| compound | space group | theory | result |
|---|---|---|---|
| Cs3PtI | No. 221 | r2SCAN+rVV10 | unit-cell volume (Z = 1) 263.9 Å³ |
| Pt3Cu | No. 194 | SOGGA | cell volume V 112.5 Å³; number of atoms in the cell 8; volume per atom 14.06 Å³ |
| Fe2Ir2Mn2AlGa | No. 115 | OFR2 | unit cell volume 103.8 Å³; number of atoms in the cell 8 |
| La2Co3Ge5 | No. 72 | DFT-PBE | volume of the conventional unit cell 708.0 Å³; number of formula units Z 4; volume per atom 17.70 Å³ |
| Ce2N2Po | No. 12 | r2SCAN+rVV10 | unit-cell volume 421.4 Å³; number of formula units Z 4; volume per atom 21.07 Å³ |
| AuTaWO6 | No. 20 | r2SCAN+U | unit cell volume (36 atoms) 491.4 Å³ |
| AgAu3Sb4Te4 | Cm | DFT (r2SCAN) | conventional cell volume (Z = 2) 684.9 Å³; volume per atom 28.54 Å³ |
| hcp Co | P63/mmc | OFR2 | unit cell volume (2 atoms) 20.80 Å³ |
| PtSeTe | P3m1 | PET-OMat-S (machine-learned potential) | volume of the conventional unit cell (Z = 1) 70.68 Å³; volume per atom 23.56 Å³ |
| Ni3Cu3Sb2 | Pmm2 | DFT-PBE | unit cell volume 113.3 Å³; number of atoms in the cell 8; volume per atom 14.16 Å³ |
| LaZnGe | P-6m2 | DFT (r2SCAN) | conventional cell volume (Z = 1) 69.66 Å³; volume per atom 23.22 Å³ |
| Ti5Al | No. 65 | PET-MAD-S 1.6 (machine-learned potential) | volume of the unit cell (Z = 2) 203.0 Å³ |
| sodium ozonide | No. 44 | DFT (r2SCAN) | cell volume 98.59 Å³; number of atoms in the cell 8 |
| Ga15AlO16(OH)16 | No. 6 | DFT (r2SCAN) | cell volume V 521.6 Å³; number of atoms in the cell 64 |
| La2ScAlO6 | No. 12 | DFT (r2SCAN) | cell volume V (Z = 2) 241.6 Å³ |
| rock-salt zinc monosulfide | - | DFT (r2SCAN) | unit cell volume (Z = 4) 129.7 Å³; volume per atom 16.21 Å³ |